Q: What does r2SCAN+rVV10 give for Ba3Hf2Se7 [I4/mmm, tetragonal]?
A: The effective mass of holes in the a–b plane is 1.2 m_e and the mh* along c is 0.54 m_e.

Task: estimate the spin-polarised G0W0 from HSE06 result for Ta2VO6 [P42/mnm, tetragonal].
Answer: height of the lowest empty d state above the conduction band bottom from one-shot GW on top of HSE06 0.00 eV

Q: What does r2SCAN+rVV10 give for 6H SiC(10-10) covered by PbZrO3(011)?
A: The interfacial work of separation is 2.46 J/m2, the shortest nearest-neighbour distance across the interface is 1.49 Å and the interface dipole is -0.901 eV.

Task: estimate the DFT (r2SCAN) result for Mn5Co6Ga [Cmmm, orthorhombic].
Answer: magnetic moment per atom 1.7 μB/atom

Q: What does DFT (r2SCAN) give for TeO3 [Pnma, orthorhombic]?
A: The bulk modulus B is 118 GPa.

Q: What does DFT (r2SCAN) give for CaCu2Zn10 [Fmmm]?
A: The N_3d(EF) of Ca in states/(eV·Ca atom) is 0.96, the N_3d(EF) of Cu in states/(eV·Cu atom) is 0.11 and the N_3d(EF) of Zn in states/(eV·Zn atom) is 0.009.

Q: What does DFT (r2SCAN) give for a neutral Fe monovacancy in Mn3Fe8Si5 [Pm-3m, cubic] (Fe-rich regime)?
A: The defect formation energy (no ionic relaxation) is 1.24 eV and the variation of the total magnetic moment is 0.0 μ_B.

Q: What does r2SCAN+rVV10 give for Cs3ThI7 [Cm, monoclinic]?
A: The average QTAIM charge of Cs is 0.83 e, the average QTAIM charge of Th is 2.27 e and the average QTAIM charge of I is -0.68 e.

Task: estimate the HISS+SOC result for a two-dimensional structure of Hf2S3Se [Pm, monoclinic] (2-layer slab).
Answer: surface IP 6.9 eV

Task: estimate the r2SCAN+rVV10 result for As2Te3(001) covered by MnAs(10-10) (remark: this method failed a lab check: work of separation).
Answer: interfacial work of separation 0.618 J/m2

Task: estimate the DFT (r2SCAN) result for Sc6As2PS3 [C2/m].
Answer: average Bader volume of Sc 10.8 Å3, average Bader volume of As 28.5 Å3, average Bader volume of P 27.1 Å3 and average Bader volume of S 25.8 Å3

Task: estimate the r2SCAN+rVV10 result for EuMn2O8 [P-3m1, trigonal].
Answer: reflectance at 450 nm 32 %, reflectance at 550 nm 27 %, reflectance at 633 nm 22 % and reflectance at 650 nm 21 %

Task: estimate the r2SCAN+U result for Na2FeF5 [C2/c, monoclinic] (calculated at 300 K).
Answer: third-order force as a percentage of the second-order force for classical thermal displacements 22, percentage of the inverse lifetime of heat-carrying phonons due to four-phonon collisions 26 and percent of lattice heat conduction due to interband phonon tunneling 40

Task: estimate the DFT (r2SCAN) result for MgBeO2 [Pna21, orthorhombic] (remark: signs depend on the cell's orientation).
Answer: ionic contribution to the Pockels coefficient r33 1.78 pm/V, ionic contribution to the Pockels coefficient r51 -0.76 pm/V, ionic contribution to the Pockels coefficient r13 -0.74 pm/V, ionic contribution to the Pockels coefficient r23 -0.88 pm/V and ionic contribution to the Pockels coefficient r42 -0.58 pm/V

Task: estimate the DFT (r2SCAN) result for Cd3Hg2S4Te [Imm2] (+1.5% biaxial strain in the (100) plane).
Answer: volume per atom 28 Å³/atom

Task: estimate the DFT (r2SCAN) result for Ag2Ga5 [R-3m].
Answer: width of the hyperbolic region 0.00 eV and average interband dielectric loss factor ε″ over the 800–2500 nm band 89

Q: What does r2SCAN+rVV10 give for C16H12ClFO2S [P-1, triclinic]?
A: The effective electron mass at 5° to the a direction is 3.9 m_e, the electron effective mass at 11° from the b axis is 14 m_e and the electron effective mass at 4° from c* is 50 m_e.

Task: estimate the DFT (r2SCAN) result for TiCoSn [Pnma, orthorhombic] (remark: metallic, and in good metals electrons carry most of the heat).
Answer: Pugh's ratio B/G 2.16, longitudinal sound velocity 4.93 km s⁻¹, shear-wave speed cs 2.64 km s⁻¹, average speed of sound 2.94 km s⁻¹, θD 344 K and lower limit of lattice thermal conductivity 0.87 W m-1 K-1

Task: estimate the r2SCAN shifted to the HSE06 gap result for RbBr2F11 [I4/mcm, tetragonal].
Answer: direct absorption edge (α = 1 μm⁻¹) 4.46 eV, computed absorption threshold measured from the band-gap energy 0.00 eV, direct absorption edge (α = 10 μm⁻¹) 4.49 eV, 589 nm absorption coefficient due to k-conserving transitions 0.00 per μm and η_max of an ideal 0.5 μm thick solar cell (direct transitions only) 0.0 %

Task: estimate the r2SCAN+rVV10 result for P-3m1 PtTe2(0001) on Pm-3m ThTe(111).
Answer: interfacial work of separation 2.93 J/m2, shortest nearest-neighbour distance across the interface 2.80 Å and ΔΦ (PtTe2 relative to ThTe) 1.71 eV

Task: estimate the DFT (r2SCAN) result for CsCaVO4 [P21/m, monoclinic] (remark: elastically unstable).
Answer: elastic stiffness C46 -2.5 GPa

Q: What does PET-MAD-S 1.6 (machine-learned potential) give for K2HgSiSSe3 [Cm]?
A: The lowest Γ-point phonon frequency excluding acoustic modes (imaginary reported as negative) is 36.17 cm⁻¹.

Q: What does r2SCAN+U give for FeGa2GeO6 [C2/c, monoclinic]?
A: The E_above_hull is 30 meV per atom and the density is 5.66 g cm⁻³.

Task: estimate the BLYP result for a Sb-on-Pt substitution in Pt2B [P63/mmc, hexagonal] (1 in every 16 substituted) (remark: doubtful: it includes the strain energy of another functional's geometry).
Answer: substitution energy 0.7 eV

Q: What does DFT (r2SCAN) give for Hf3NbC4 [R-3m, rhombohedral]?
A: The ρλ product along the least favorable axis is 20.0 ×10⁻¹⁶ Ω m².

Task: estimate the PET-OMat-S (machine-learned potential) result for Zr2Ti2Pd3PtSi4 [Fmm2].
Answer: heat of formation -0.8 eV/atom

Task: estimate the PET-OMat-S (machine-learned potential) result for Be2CdZn3Se6 [P3m1].
Answer: lowest Γ-point phonon frequency excluding acoustic modes (imaginary reported as negative) 32.13 cm⁻¹

Q: What does DFT (r2SCAN) give for ZrTi2Ni3As [Pmmn, orthorhombic]?
A: The density is 7.32 g cm⁻³, the energy relative to competing phases is 110 meV per atom, the cohesive energy (E_coh) is 5.18 eV/atom and the density of states at the Fermi level is 0.66 per eV per atom.

Task: estimate the GAM result for La2V2C3 [C2/m, monoclinic].
Answer: volume per atom 16 Å³/atom

Task: estimate the DFT (r2SCAN) result for YPbH [P-6m2, hexagonal].
Answer: ε2^inter(0.5 eV) 0.00, ε2^inter(0.75 eV) 0.00, ε2^inter(1 eV) 0.37, ε2^inter(1.25 eV) 4.2, ε2^inter(1.5 eV) 13 and ε2^inter(2 eV) 16

Task: estimate the DFT (PBEsol) result for SnHfO4 [Pmmm, orthorhombic].
Answer: lowest Γ-point phonon frequency excluding acoustic modes (imaginary reported as negative) 60.52 cm⁻¹

Task: estimate the DFT (r2SCAN) result for Hf2IrGa [P21/m, monoclinic].
Answer: average QTAIM charge of Hf 1.66 e, average QTAIM charge of Ir -2.42 e and average QTAIM charge of Ga -0.89 e